Computed values

At the r²SCAN level, ScPd2Si2 in I4/mmm, No. 139 shows a volume-specific absorption cross-section σ_abs/V of a small sphere in H₂O (400–700 nm) of 22 μm²/μm³ and a volume-specific absorption cross-section σ_abs/V of a small sphere in H₂O (700–1350 nm) of 5.5 μm²/μm³.